Simulation summary

## hexagonal HgSnN2 in P-6m2
PBE+D3(BJ) results
conventional cell volume (Z = 1): 71.25 Å³
volume per atom: 17.81 Å³

## La2YScO6 in P-6m2
SevenNet-0 (machine-learned potential) results
conventional cell volume: 197.6 Å³
number of formula units Z: 1

## rhombohedral LiBS2 (lithium metathioborate) in R3m
AM05 results
conventional cell volume (hexagonal axes): 180.9 Å³
number of atoms in the cell: 12
volume per atom: 15.07 Å³

## tetragonal Cu2CdO4 in I4_1/amd
r2SCAN+U results
conventional cell volume (28 atoms): 341.3 Å³

## cubic Fe3Rh in Pm-3n
r2SCAN results
conventional cell volume: 101.7 Å³
number of atoms in the cell: 8

## tetragonal TiAgSi2 in P4/nmm
PET-OMat-S (machine-learned potential) results
conventional cell volume: 123.5 Å³
number of formula units Z: 2

## Ga2AsCl in Pmn21
PBE+D4 results
remark: doubtful: the cell's symmetry or starting geometry may have kept it from a lower structure
conventional cell volume: 170.6 Å³
number of formula units Z: 2
volume per atom: 21.32 Å³

## hexagonal NdPt2H2 in P6/mmm
r2SCAN results
conventional cell volume: 68.80 Å³
number of formula units Z: 1